First-principles data

r2SCAN run on AgInGeTeS3 (P1) finished: mean atomic volume = 27 Å³/atom
r2SCAN run on Nd5As4O12Cl3 (P2/c) finished: mean atomic volume = 16 Å³/atom
r2SCAN run on silver mercury aluminum sulfide AgHg2AlS4 (I-42m), neutral vacant S site (VS), sulfur chemical potential at its upper limit finished: formation energy = 1.9 eV
r2SCAN run on chalcopyrite MgSiP2 finished: elastic constant C11 = 129 GPa, elastic constant C12 = 54.2 GPa, elastic constant C13 = 66.3 GPa, elastic constant C33 = 89.0 GPa, elastic constant C44 = 56.4 GPa, elastic constant C66 = 43.0 GPa
r2SCAN run on CaMg2As2O8 (P-3) finished: ρ = 3.207 g cm⁻³, average distance from each atom to its closest neighbor = 1.764 Å, lattice constant a = 5.348 Å, length of lattice vector c = 7.661 Å, mean As-site bond distance (CN = 4) = 1.685 Å
r2SCAN run on Tb3ReB7 (Cmcm) finished: DOS at EF = 0.32 per eV per atom
r2SCAN run on lithium niobium oxide LiNb2O5 (Cmcm) finished: mean atomic volume = 13 Å³/atom
r2SCAN run on Ti3PdAu intermetallic (I4mm) finished: elastic constant C11 = 180 GPa, elastic constant C12 = 123 GPa, elastic constant C13 = 113 GPa, elastic constant C33 = 202 GPa, elastic constant C44 = 72.1 GPa, elastic constant C66 = 72.8 GPa
r²SCAN+D3(BJ) run on 4Ha-TaSe2, Bi-for-Se substitution (BiSe) (site 3 of 4), 1/24 substitution finished: substitution energy E_sub = 2.4 eV
HSE06 + spin-orbit coupling run on Sr2ScNbO6 (C2/m), holes finished: maximum S²σ/τ at room temperature = 26 ×10¹⁰ W/(m K² s), maximum S²σ/τ at 600 K = 52 ×10¹⁰ W/(m K² s), maximum S²σ/τ at 900 K = 64 ×10¹⁰ W/(m K² s)
r²SCAN+rVV10 run on barium molybdenum oxide Ba2MoO4 (I4/mmm) finished: largest atomic magnetic moment = 0.89 μ_B, spontaneous magnetization = 0.00 T, magnitude of the spin polarization at the Fermi level = 0.00 %, energy of the lowest non-ferromagnetic order relative to the ferromagnetic state = -61 meV per magnetic atom
r²SCAN+U run on La5FeRe3O16 (P-1) finished: Fe magnetic moment = 3.43 μ_B
r²SCAN+D3(BJ) run on Mg2SnSiN4 (I-42m), -1.5% uniaxial strain along [100] finished: lowest ω_opt(Γ) (< 0 if imaginary) = 209.0 cm⁻¹, ε∞ (isotropic average) = 4.897, polarization-averaged long-wavelength refractive index = 2.213
r²SCAN+rVV10 run on cobalt aluminum germanide Co2Al2Ge (P-4c2) finished: net spin moment = 0.0 μB per atom
r2SCAN run on Ag2SiTe3 (Imm2) finished: calculated electronic band gap = 0.0 eV
PBEsol on HSE06 bands + spin-orbit coupling run on chalcopyrite AgAlS2 (I-42d), p-type transport (remark: At their thermal speed the carriers would travel less than 0.5 nm between collisions, so transport in bands, which the calculation assumes, doesn't hold) finished: charge-carrier drift mobility μ at a temperature of 300 K = 5.2 cm2/V·s, 300 K thermoelectric weighted mobility (μW) = 76 cm2/V·s, diffusion coefficient D at room temperature = 0.13 cm²/s, transport relaxation time τ at room temperature = 6.0 fs, acoustic phonon contribution to resistivity (to the nearest 5%) = 5, conductivity effective mass m*c at room temperature = 2.0 m_0